DFT results

[DFT-HSE06] Ag2BiBrClF3 (space group P-1): unit cell volume = 398.9 Å³, number of atoms in the cell = 16
[GFN1-xTB (tight binding)] ordered Sn₀.₆₂₅Si₀.₃₇₅ (space group Cm): unit cell volume (16 atoms) = 463.4 Å³
[r2SCANh] MgGa₂SnN₄ (space group Pc): unit cell volume (16 atoms) = 199.2 Å³
[r2SCAN+D3(BJ)] Ti2NbSi6 (space group C222): unit cell volume = 250.6 Å³, number of formula units Z = 2
[DFT-r2SCAN] KAlS₂ (space group Ama2): unit cell volume = 470.4 Å³, number of formula units Z = 4
[DFT-r2SCAN] antiperovskite Sr3NSb (space group Pm-3m): unit cell volume = 140.2 Å³, number of formula units Z = 1
[MACE-MPA-0 (machine-learned potential)] MgAl₂NbO₆ (space group R32): unit cell volume (hexagonal axes) = 287.5 Å³, number of formula units Z = 3, volume per atom = 9.584 Å³
[DFT-r2SCAN] SrNb2Se4 (space group Pbcm): unit cell volume = 674.5 Å³, number of formula units Z = 4
[SevenNet-0 (machine-learned potential)] GaIn3As2Sb2 (space group P3m1): unit cell volume (8 atoms) = 251.6 Å³, volume per atom = 31.45 Å³
[SevenNet-l3i5 (machine-learned potential)] CrFe₅Pd (space group R3m): unit cell volume (hexagonal axes, 21 atoms) = 252.3 Å³
[DFT-r2SCAN] Lu2MoO5 (space group Cmcm): unit cell volume (Z = 4) = 404.5 Å³, volume per atom = 12.64 Å³
[DFT-r2SCAN] Sc₂TiFeO₆ (space group Amm2): unit cell volume (20 atoms) = 329.9 Å³
[DFT-r2SCAN] SnS₃ (space group P4/mmm): unit cell volume (4 atoms) = 82.26 Å³
[DFT-PBE] BiPSe₄ (space group Cmcm): unit cell volume = 806.1 Å³, number of atoms in the cell = 24
[DFT-r2SCAN] Ca₃Mg₇Zn₄ (space group C2/m): unit cell volume = 653.0 Å³, number of formula units Z = 2
[PET-OMat-S (machine-learned potential)] ordered InP₀.₅As₀.₅ (space group P2₁3): unit cell volume (16 atoms) = 408.6 Å³
[DFT-PBEsol] KCuHfS₃ (space group Cmcm): unit cell volume (24 atoms) = 497.0 Å³
[PET-OMat-S (machine-learned potential)] Y6CuSe3S2 (space group C2/m): unit cell volume (24 atoms) = 553.0 Å³
[r2SCAN+rVV10+SOC] cadmium selenide (space group R-3m): unit cell volume (hexagonal axes, 12 atoms) = 357.1 Å³
[PET-OMat-S (machine-learned potential)] BaIn3Bi (space group Fmm2) (remark: doubtful: it relaxed to a cell whose proportions differ from the given one's by over 8%): unit cell volume = 690.0 Å³, number of atoms in the cell = 20
[DFT-PBEsol] Rb2SnI6 (space group Fm-3m): unit cell volume (Z = 4) = 1506 Å³
[DFT-PBE] EuAl₄ (space group I4/mmm): unit cell volume = 210.7 Å³, number of atoms in the cell = 10
[DFT-r2SCAN] Na₃Cr₄O₈ (space group C2/m): unit cell volume (30 atoms) = 321.6 Å³
[DFT-HSE06] Fr₂NaLiSe₂ (space group P-4m2): unit cell volume (6 atoms) = 196.9 Å³
[PET-OMAD-S (machine-learned potential)] Ga2STe2 (space group Imm2): unit cell volume (10 atoms) = 276.9 Å³
[DFT-PBEsol] In4HgTe3 (space group P2/c): unit cell volume = 461.8 Å³, number of formula units Z = 2
[DFT-r2SCAN] Mg₄Ti₁₅ReN₂₀ (space group P2/m): unit cell volume = 380.4 Å³, number of atoms in the cell = 40
[DFT-r2SCAN] zinc cyanamide (space group I-42d): unit cell volume = 417.6 Å³, number of formula units Z = 8, volume per atom = 13.05 Å³
[DFT-HSE06] Al2B4As3P3 (space group Cm): unit cell volume (Z = 2) = 368.7 Å³, volume per atom = 15.36 Å³
[DFT-r2SCAN] TiVMo2N2 (space group Imm2): unit cell volume = 137.3 Å³, number of formula units Z = 2
[DFT-r2SCAN] Ti₂TcB₂ (space group Cmmm): unit cell volume = 111.2 Å³, number of atoms in the cell = 10, volume per atom = 11.12 Å³
[PET-MAD-S 1.6 (machine-learned potential)] Cs₂SiF₂Br₂Cl₂ (space group Fmmm): unit cell volume (36 atoms) = 1081 Å³